rVV10 predicts that rhombohedral WS2 has a volume of the conventional unit cell (hexagonal axes) of 167.1 Å³ and a number of atoms in the cell of 9. r2SCAN gives In3NbO4 in Imm2 a unit-cell volume of 302.1 Å³ and a number of formula units Z of 2. r2SCAN gives Ag2 In2 Se3 Te1 in C2 a volume of the unit cell of 471.9 Å³ and a number of atoms in the cell of 16. BEEF-vdW gives Au1 La1 in Pnma a cell volume V (8 atoms) of 229.1 Å³.